According to r2SCAN+rVV10, HLi2 (space group Pbcn) has a contrast of the reflectance between polarisations at 1550 nm of 36 points.